When Ca2InAlS5 (Cmc21, #36) is calculated with r2SCAN meta-GGA (remark: signs depend on the cell's orientation), the second harmonic generation (SHG) coefficient d31 is -3.72 pm/V, the second harmonic generation (SHG) coefficient d33 is -3.13 pm/V and the second harmonic generation (SHG) coefficient d32 is 1.24 pm/V.
We ran r2SCAN meta-GGA on Sr2V2O7 (P-1, #2) and found that its first-order pressure coefficient of the electronic gap is 14.3 meV/GPa, its computed band gap volume deformation potential is -1.06 eV, its computed change in the smallest direct energy gap per unit volumetric strain is -1.23 eV and its bulk modulus (K) is 73.7 GPa.
We ran r2SCAN meta-GGA on ScRu2B3 (Cmcm) and found that its resistivity–mean free path product along the worst axis is 54.2 ×10⁻¹⁶ Ω m² and its transport spin polarization is 17 %.
When chalcopyrite AgAlTe2 is calculated with evGW0 from r2SCAN, the smallest direct gap from eigenvalue self-consistent GW0 is 2.47 eV. In experiments on AgAlTe2 (I-42d), the band gap is 2.2 eV (chalcopyrite).
We ran HSE06 hybrid DFT on NaH3 (C2/m, #12) and found that its computed minimum direct energy gap is 4.95 eV and its computed band gap with SOC is 3.94 eV.
When La3Zn8Al3 (Immm, #71) is calculated with r2SCAN meta-GGA, the DOS at E_F is 0.54 per eV per atom.
When Mo2VTe6 (C2/m, #12) is calculated with MGGAC, the density of states within about 0.2 eV of the Fermi energy is 0.368 states/eV per atom, the spin polarisation near the Fermi level is 23.66 % and the max. atomic spin moment m_s is 1.879 μ_B.
We ran r2SCAN meta-GGA on a neutral bismuth-site vacancy in alpha-Bi2Ti4O11 (Bi-rich chemical potentials) and found that its unrelaxed defect formation energy is 8.59 eV and its Δμ_tot is 1 μ_B.
We ran r2SCAN with HSE06's shift on amorphous Si58Mg21P21 oxide (remark: a learned potential made the glass) and found that its computed E_Tauc is 6.952 eV and its n(633 nm) is 1.510.
When Sr3LaNb3O12 (R3) (at 300 K) is calculated with r2SCAN meta-GGA, the median mean free path (MFP) of heat-conducting phonons is 31 nm, the median group velocity v_g of the heat carriers is 3.2 km/s and the median heat-carrier lifetime is 6.3 ps.
We ran r2SCAN meta-GGA on Ti2TaC2 (C2/c, #15) and found that its C46 is 24.5 GPa.
When the (110) surface of Cu2SiS3 (Cmc21, #36) (5.4 Å thick film) is calculated with r2SCAN+D4, the surface electron affinity is 4.55 eV.
When the (010) surface of C54 TiGe2 (Fddd, #70) (10.7 Å thick film) is calculated with DFT-LDA, the workfunction is 4.83 eV.
When Mo(110) on top of YVO4(100) is calculated with r2SCAN+rVV10 (remark: this method failed a lab check: a work of adhesion's change between two substrates), the work of separation is 1.46 J/m2, the work of adhesion (capped at twice the metal surface energy) is 1.46 J/m2 and the contact angle θ is 125 °.
We ran HISS on TlSbF4 (C2, #5) (ε_biax = +2% in the (001) plane) (remark: without LO-TO splitting) and found that its highest-frequency Γ mode without LO–TO splitting is 555 cm^-1.
When AgSnF6 (P-1, #2) is calculated with r2SCAN meta-GGA, the enthalpy of formation is -2.17 eV/atom.